Calculated properties

Within PET-OMAD-S (machine-learned potential), InAlTe2 (R3m) is found to have a unit cell volume (hexagonal axes) of 327.2 Å³, a number of formula units Z of 3 and a volume per atom of 27.27 Å³.
Sc3Cu4Ge2Si2 (Immm) was studied in DFT (r2SCAN), where its unit cell volume (Z = 2) equals 338.6 Å³.
Ag8Cr3O12I2 (P63/m) was studied in DFT (r2SCAN), where its unit cell volume equals 784.0 Å³ and its number of atoms in the cell equals 50.
Within LAK, Al4AsSb3 (Cmmm) is found to have a unit cell volume of 341.9 Å³ and a number of formula units Z of 2.
Within DFT-PBEsol, ordered Cd0.2Hg0.4Zn0.4Se (I-4m2) is found to have a unit cell volume (20 atoms) of 519.1 Å³.
Zr2TiSe6 (P-3m1) was studied in DFT-PBE, where its unit cell volume (Z = 1) equals 194.9 Å³ and its volume per atom equals 21.66 Å³.
DyAgO2 (R-3m) was studied in DFT (r2SCAN), where its unit cell volume (hexagonal axes, 12 atoms) equals 197.5 Å³.
TiNbSb (I4mm) was studied in DFT-PBEsol, where its unit cell volume (6 atoms) equals 108.6 Å³ and its volume per atom equals 18.11 Å³.
Cs2LiAlI6 (P4/mmm) was studied in DFT-PBE, where its unit cell volume equals 418.4 Å³ and its number of atoms in the cell equals 10.
BaSr2Ru3O9 (P4/mmm) was studied in MACE-MPA-0 (machine-learned potential), where its unit cell volume (15 atoms) equals 193.2 Å³.
Mg2Sc2Ag3 (R-3m) was studied in DFT-PBEsol, where its unit cell volume (hexagonal axes, 21 atoms) equals 421.2 Å³.
Within vdW-DF-cx, Ge2TeBr2 (R-3m) is found to have a unit cell volume (hexagonal axes) of 421.5 Å³ and a number of atoms in the cell of 15.
Within optB86b-vdW, ordered Mg2Sn0.5Si0.5O4 (F-43m) is found to have a unit cell volume of 588.3 Å³ and a number of atoms in the cell of 56.
Within r2SCAN+rVV10, NiAs-type titanium monotelluride (P63/mmc) is found to have a unit cell volume of 84.20 Å³, a number of atoms in the cell of 4 and a volume per atom of 21.05 Å³.
Within MACE-MPA-0 (machine-learned potential), Ni2In2Sb (P-3m1) is found to have a unit cell volume (5 atoms) of 92.81 Å³.
Within PBE+rVV10L, TiSn2Te6 (P-3m1) is found to have a unit cell volume of 270.2 Å³, a number of formula units Z of 1 and a volume per atom of 30.03 Å³.
GeSi3 (P3m1) was studied in MACE-MPA-0 (machine-learned potential), where its unit cell volume (4 atoms) equals 84.78 Å³.
BaSr5S6 (C2/m) was studied in r2SCAN+rVV10, where its unit cell volume (Z = 2) equals 675.1 Å³.
Ti3FeAl4 (P4/mmm) was studied in hybrid DFT (HSE06), where its unit cell volume equals 118.6 Å³ and its number of atoms in the cell equals 8.
Within DFT (r2SCAN), Sc2WO6 (P321) is found to have a unit cell volume of 315.6 Å³ and a number of formula units Z of 3.
Within DFT (r2SCAN), SrTiO3 (R3c) is found to have a unit cell volume (hexagonal axes, Z = 6) of 358.8 Å³ and a volume per atom of 11.96 Å³.
Within DFT (LDA), K2S (P42/mnm) is found to have a unit cell volume of 222.8 Å³ and a number of atoms in the cell of 6.
ordered Mg0.5Zn0.5O (C2/m) was studied in DFT-PBE, where its unit cell volume (16 atoms) equals 158.3 Å³.
Within r2SCAN+U, Sr3CaMn3TiO12 (Pma2) is found to have a unit cell volume (Z = 2) of 442.4 Å³ and a volume per atom of 11.06 Å³.